* Ga20Sn4TeO40 (C2/m): r2SCANh cell volume 1502 Å³, number of atoms in the cell 130
* NdIr₄B₄ (P4₂/n, No. 86): r2SCAN unit cell volume (Z = 2) 232.9 Å³, volume per atom 12.94 Å³
* LaAu₂InO₄ (P1̄, No. 2): r2SCAN cell volume 1003 Å³, number of formula units Z 8
* NiHfAs2 (P4/nmm): r2SCAN volume of the unit cell 127.6 Å³, number of formula units Z 2, volume per atom 15.95 Å³
* CdZn₃S₂Te₂ (P4̄m2, No. 115): MACE-MPA-0 (machine-learned potential) volume of the conventional unit cell 209.7 Å³, number of formula units Z 1
* Mg₅Te₄Se (I4/mmm, No. 139): r2SCAN volume of the conventional unit cell 504.8 Å³, number of formula units Z 2
* CeCo₂Zn (P6₃/mmc, No. 194): r2SCAN conventional cell volume (Z = 6) 379.0 Å³
* Nb (Fm-3m): PET-OMAD-S (machine-learned potential) unit-cell volume 72.52 Å³, number of atoms in the cell 4, volume per atom 18.13 Å³
* Cu₄Ag₂GaSn (Amm2, No. 38): PBEsol conventional cell volume (Z = 2) 231.7 Å³
* (SOF₃)(PF₆) (Pnma, No. 62): r2SCAN+rVV10 unit cell volume (48 atoms) 591.4 Å³
* cubic Laves phase ZrMo₂: PBEsol conventional cell volume (Z = 8) 428.1 Å³, volume per atom 17.84 Å³
* B19 WIr (Pmma, No. 51): PBEsol cell volume (4 atoms) 58.98 Å³
* TiV₂Ta₃Ge₃ (Amm2, No. 38): optPBE-vdW unit cell volume 287.0 Å³, number of atoms in the cell 18
* NpO(SO₄) (C2/c, No. 15): r2SCAN+U cell volume V 448.6 Å³, number of atoms in the cell 28, volume per atom 16.02 Å³
* lead zirconium oxide (PbZrO₃) (P4mm, No. 99): LDA cell volume V (5 atoms) 70.51 Å³
* NbMnPd₆ (P4/mmm, No. 123): r2SCAN conventional cell volume 120.6 Å³, number of atoms in the cell 8